Formula & Symmetry & Theory & Remark & Result & experimental value \\
\hline
Li$_{2}$EuSiSe$_{4}$ & I$\bar{4}$2m, tetragonal & HSE06 & - & computed direct band gap 2.52 eV & - \\
ZnGa$_{2}$TeS$_{3}$ & P1, triclinic & r²SCAN & - & piezoelectric stress coefficient e$_{33}$ maximized over crystal orientation 0.24 C/m²; largest longitudinal piezoelectric charge coefficient 2.7 pC/N; highest piezoelectric d constant for shear deformation 3.8 pC/N; absolute value of the hydrostatic piezoelectric modulus d$_{h}$ 1.2 pC/N; maximum longitudinal piezoelectric voltage coefficient 33.5 mV m/N; highest thickness coupling coefficient k_t² 0.7 % & - \\
c-indium oxide & - & MS0 & doubtful: it includes the strain energy of another functional's geometry & E$_{form}$ -1.7 eV/atom & formation enthalpy = -925.79 kJ/mol, or -1.919 eV/atom (cubic, 298.15 K) \\
Rb$_{2}$LiPO$_{4}$ & Cmc2$_{1}$, orthorhombic & r²SCAN & signs depend on the cell's orientation & piezoelectric stress coefficient e$_{15}$ -0.02 C/m²; piezoelectric stress coefficient e$_{24}$ 0.00 C/m²; piezoelectric stress coefficient e$_{31}$ 0.01 C/m²; piezoelectric stress coefficient e$_{32}$ -0.03 C/m²; piezoelectric stress coefficient e$_{33}$ 0.07 C/m² & - \\